- Pt1 S2 (R-3m), electrons as charge carriers: r²SCAN+SOC maximum power factor per unit relaxation time (PF/τ) at room temperature 33 ×10¹⁰ W/(m K² s), maximum power factor per unit relaxation time (PF/τ) at 600 K 97 ×10¹⁰ W/(m K² s), maximum power factor per unit relaxation time (PF/τ) at 900 K 150 ×10¹⁰ W/(m K² s)
- Li6TeO6 (R-3), holes: HSE06+SOC maximum power factor per unit relaxation time (PF/τ) at room temperature 28 ×10¹⁰ W/(m K² s), maximum power factor per unit relaxation time (PF/τ) at 600 K 30 ×10¹⁰ W/(m K² s), maximum power factor per unit relaxation time (PF/τ) at 900 K 29 ×10¹⁰ W/(m K² s)
- As2Te2S (R-3m), electrons: HSE06+SOC maximum power factor per unit relaxation time (PF/τ) at room temperature 17 ×10¹⁰ W/(m K² s)
- La1 O12 Y7 (I212121), valence-band holes: HSE06+SOC maximum power factor per unit relaxation time (PF/τ) at room temperature 6.3 ×10¹⁰ W/(m K² s), maximum power factor per unit relaxation time (PF/τ) at 600 K 7.4 ×10¹⁰ W/(m K² s), maximum power factor per unit relaxation time (PF/τ) at 900 K 8.7 ×10¹⁰ W/(m K² s)
- Cu1 S4 Sr1 Ta1 (P21/m), valence-band holes: r²SCAN+SOC maximum power factor per unit relaxation time (PF/τ) at room temperature 8.7 ×10¹⁰ W/(m K² s), maximum power factor per unit relaxation time (PF/τ) at 600 K 22 ×10¹⁰ W/(m K² s), maximum power factor per unit relaxation time (PF/τ) at 900 K 29 ×10¹⁰ W/(m K² s)
- Ca1 Na2 O8 S2 (C2/c), valence-band holes: r²SCAN+SOC (remark: The holes are so heavy that they may hop rather than move in bands, which the calculation assumes) maximum power factor per unit relaxation time (PF/τ) at room temperature 10 ×10¹⁰ W/(m K² s), maximum power factor per unit relaxation time (PF/τ) at 600 K 10 ×10¹⁰ W/(m K² s), maximum power factor per unit relaxation time (PF/τ) at 900 K 9.0 ×10¹⁰ W/(m K² s)
- Hf2 Se6 Zr1 (C2/m), valence-band holes: HSE06+SOC maximum power factor per unit relaxation time (PF/τ) at room temperature 5.7 ×10¹⁰ W/(m K² s), maximum power factor per unit relaxation time (PF/τ) at 600 K 18 ×10¹⁰ W/(m K² s), maximum power factor per unit relaxation time (PF/τ) at 900 K 32 ×10¹⁰ W/(m K² s)
- ZnTiN2 (I-42d), electrons: HSE06+SOC maximum power factor per unit relaxation time (PF/τ) at room temperature 3.4 ×10¹⁰ W/(m K² s), maximum power factor per unit relaxation time (PF/τ) at 600 K 9.3 ×10¹⁰ W/(m K² s), maximum power factor per unit relaxation time (PF/τ) at 900 K 16 ×10¹⁰ W/(m K² s)
- Li2 Nb4 O11 (C2/m), electrons as charge carriers: r²SCAN+SOC maximum power factor per unit relaxation time (PF/τ) at room temperature 8.9 ×10¹⁰ W/(m K² s), maximum power factor per unit relaxation time (PF/τ) at 600 K 15 ×10¹⁰ W/(m K² s), maximum power factor per unit relaxation time (PF/τ) at 900 K 19 ×10¹⁰ W/(m K² s)
- Nb2 O7 Ti1 (Cm), valence-band holes: HSE06+SOC (remark: The holes are so heavy that they may hop rather than move in bands, which the calculation assumes) maximum power factor per unit relaxation time (PF/τ) at room temperature 3.4 ×10¹⁰ W/(m K² s), maximum power factor per unit relaxation time (PF/τ) at 600 K 4.4 ×10¹⁰ W/(m K² s), maximum power factor per unit relaxation time (PF/τ) at 900 K 5.2 ×10¹⁰ W/(m K² s)
- AlB2-type HfB2 (P6/mmm), electrons: HSE06+SOC maximum power factor per unit relaxation time (PF/τ) at room temperature 4.9 ×10¹⁰ W/(m K² s), maximum power factor per unit relaxation time (PF/τ) at 600 K 19 ×10¹⁰ W/(m K² s), maximum power factor per unit relaxation time (PF/τ) at 900 K 42 ×10¹⁰ W/(m K² s)
- Ba2 Ga1 In1 O5 (Imma), valence-band holes: r²SCAN+SOC maximum power factor per unit relaxation time (PF/τ) at room temperature 7.6 ×10¹⁰ W/(m K² s), maximum power factor per unit relaxation time (PF/τ) at 600 K 14 ×10¹⁰ W/(m K² s), maximum power factor per unit relaxation time (PF/τ) at 900 K 20 ×10¹⁰ W/(m K² s)